{"compound": "ordered In0.4Al0.6P0.4As0.6", "space_group": "R3m", "method": "GFN1-xTB (tight binding)", "cell volume V (hexagonal axes, 30 atoms) [Å³]": 703.4}